[hybrid DFT (HSE06)] SrZrN2 in R-3m: calculated electronic band gap = 1.2 eV
[r2SCAN+rVV10] SrCaAuBi in F-43m: bulk modulus B0 = 44 GPa
[r2SCAN+U] CsCr2OsO6 in P312: density ρ = 5.26 g cm⁻³, signed distance to the hull of all other phases (positive above) = 16 meV atom⁻¹
[DFT (r2SCAN)] Th2CoNiSi4 in Amm2: real dielectric function ε1(633 nm) = 1.9, imaginary part of the dielectric function at 633 nm = 20
[DFT (r2SCAN)] CsIrZnH6 in P312: calculated smallest direct gap = 3.32 eV, calculated band gap in the presence of spin-orbit coupling = 2.97 eV
[DFT (r2SCAN)] SrPd3Al2 in Cmcm: mean Bader effective charge QB of Sr = 1.43 e, mean Bader effective charge QB of Pd = -1.59 e, mean Bader effective charge QB of Al = 1.67 e
[DFT (r2SCAN)] AlCr2Se4 in Fd-3m, (111) surface, ending in Cr over Al: work function = 3.8 eV
[r2SCAN shifted to the HSE06 gap] half-Heusler NbCoGe: RI (long-wavelength limit) = 4.40, ion-clamped dielectric constant = 19.4, refractive index at 589 nm = 5.97, direct-transition absorption onset at α = 1 × 10⁴ cm⁻¹ = 2.01 eV, calculated absorption onset relative to the band gap = 0.36 eV, direct-transition absorption onset at α = 10 × 10⁴ cm⁻¹ = 2.20 eV
[r2SCAN+rVV10] rhombohedral As (0001)/cubic TaC (100): work of separation = 1.00 J/m2, shortest distance across the interface = 2.78 Å, contact potential difference Φ(As) − Φ(TaC) = 0.74 eV
[r2SCAN+rVV10] HgCd3S4 in P-43m: cell volume per atom = 25 A^3/atom
[DFT (r2SCAN)] Sc5Al2 in R-3m: unscreened Drude plasma frequency ħω_p = 2.04 eV, lowest of the three principal unscreened plasma energies = 1.70 eV, lowest-energy plasmon = 13.72 eV, αs (opaque sample) = 44 %, T_vis of a 10 nm film = 24 %, hyperbolic spectral bandwidth Δ(ħω) = 0.00 eV
[DFT (r2SCAN)] Mg5In4Sn in P4/mmm: reflectance at 450 nm = 82 %, reflectance at 550 nm = 85 %, reflectance at 633 nm = 80 %, reflectance at 650 nm = 78 %